Calculated properties

- Pt2CuAl6 [I4/mmm]: EAM (force field) cell volume (18 atoms) 305.0 Å³
- monoclinic PuBr3 (plutonium tribromide) [C2/m]: r2SCAN+rVV10 volume of the unit cell 472.8 Å³, number of atoms in the cell 16, volume per atom 29.55 Å³
- WMoSe4 [Amm2]: SevenNet-0+D3(BJ) (machine-learned potential) cell volume V (48 atoms) 963.1 Å³
- rhombohedral Sc5InYN7 [R3m]: r2SCAN conventional cell volume (hexagonal axes, Z = 3) 504.6 Å³
- NaLuAl4 [Pm]: PET-MAD-S 1.6 (machine-learned potential) (remark: doubtful: it relaxed to a cell whose proportions differ from the given one's by over 8%) volume of the unit cell 122.5 Å³, number of formula units Z 1
- tetragonal AuMg4 [I4/mmm]: AM05 volume of the unit cell 199.0 Å³, number of formula units Z 2
- monoclinic CuTi2O5 [C2/c]: r2SCAN+U unit cell volume 339.8 Å³, number of atoms in the cell 32, volume per atom 10.62 Å³
- tetragonal Li2MgSiO4 (lithium magnesium orthosilicate) [I-42m]: r2SCAN+U unit cell volume 160.6 Å³, number of formula units Z 2, volume per atom 10.04 Å³